HSE gives Rb2PtBr4 in I4/mmm a calculated smallest valence-to-conduction band separation at the same k-point of 3.06 eV, a calculated band gap with SOC of 2.83 eV and a calculated lowest direct bandgap including spin-orbit interaction of 2.85 eV.

r²SCAN predicts that Sr2Mg3S5 in Cmcm has a calculated smallest valence-to-conduction band separation at the same k-point of 3.43 eV.

HSE predicts that hawleyite (cadmium monosulfide) has a calculated smallest valence-to-conduction band separation at the same k-point of 2.11 eV. Measurements on it find a band gap of 2.4 eV (sphalerite).

HSE predicts that Rb2ReBr2Cl4 in I4/mmm has a calculated smallest valence-to-conduction band separation at the same k-point of 3.03 eV.

HSE gives samarium sesquioxide in Ia-3 (remark: 4f levels left out) a calculated smallest valence-to-conduction band separation at the same k-point of 5.30 eV. Measurements on Sm2O3 (Ia-3) find a band gap of 5.0 eV (cubic).

r2SCAN+rVV10 predicts that Fr2KGdCl6 in Fm-3m has a calculated smallest valence-to-conduction band separation at the same k-point of 4.60 eV and a calculated band gap with SOC of 4.46 eV.

GW (G₀W₀@r2SCAN) gives sodium trihydrogen selenite in P2_1/c a calculated smallest valence-to-conduction band separation at the same k-point of 7.49 eV, a quasiparticle renormalization factor Z at the VBM of 0.79, a QP weight at the CBM of 0.83, a calculated band gap with SOC of 7.34 eV and a calculated lowest direct bandgap including spin-orbit interaction of 7.49 eV. Experiment gives it an optical gap of 4.95 eV (α, single crystal, 293 K, optical absorption edge).

r2SCANh predicts that TiPoO4 in P2_1 has a calculated smallest valence-to-conduction band separation at the same k-point of 3.69 eV, a calculated band gap with SOC of 2.90 eV, a mass density of 7.41 g/cm³ and an energy relative to competing phases of 87 meV/atom.

r2SCAN+U predicts that CaNdAlO4 in I4mm (remark: 4f levels left out) has a calculated smallest valence-to-conduction band separation at the same k-point of 4.14 eV.

HSE gives K2H2Se in C2/c a calculated smallest valence-to-conduction band separation at the same k-point of 4.56 eV and a calculated band gap with SOC of 4.47 eV.

HSE predicts that K3Y(PO4)2 in P-3m1 has a calculated smallest valence-to-conduction band separation at the same k-point of 6.86 eV and a calculated band gap with SOC of 6.73 eV.

HSE predicts that Mn2HfTiO6 in R3 has a calculated smallest valence-to-conduction band separation at the same k-point of 3.67 eV and a calculated band gap with SOC of 3.57 eV.

HSE gives TbRhO3 in Pnma (remark: 4f levels left out) a calculated smallest valence-to-conduction band separation at the same k-point of 2.58 eV.

HSE gives Rb2CuCoF6 in Cmmm a calculated smallest valence-to-conduction band separation at the same k-point of 3.14 eV.

HSE gives corundum diiridium trioxide a calculated smallest valence-to-conduction band separation at the same k-point of 2.77 eV.

HSE predicts that Rb2HoYSe4 in P2/m (remark: 4f levels left out) has a calculated smallest valence-to-conduction band separation at the same k-point of 2.74 eV.